First-principles data

A substitutional Ge impurity at the Sn site (Ge(Sn)) (next to 5 Se and 1 Te) in Sn2Se3Te (Pm) (1 out of 8) was studied in vdW-DF-C09, where its theoretical occupied-unoccupied gap equals 0.000 eV.
Within DFT-PBEsol, a neutral Mg vacancy in MgCd3O4 (Cmmm) (32-atom cell) is found to have a theoretical occupied-unoccupied gap of 0.000 eV.
Within r2SCAN+D3(BJ), a substitutional As impurity at the Te site (As(Te)) (next to 3 In) in In5AgTe8 (P-42m) (1 out of 16) is found to have a theoretical occupied-unoccupied gap of 0.000 eV.
RuMgLi2O4 (P2/m) was studied in HSE12s, where its theoretical occupied-unoccupied gap equals 2.487 eV and its largest atomic spin magnetic moment equals 1.369 μ_B.
Within DFT-HSE06, CrF5 (C2/c) is found to have a theoretical occupied-unoccupied gap of 2.425 eV and a largest atomic spin magnetic moment of 0.884 μ_B.
ZrTiSnSe6 (P3m1) was studied in DFT (LDA), where its theoretical occupied-unoccupied gap equals 0.000 eV.
Within DFT-HSE06, Al substituting for Ge (site 1 of 3) in CaGe3S4 (Pm) (16.7% Al) is found to have a theoretical occupied-unoccupied gap of 0.000 eV.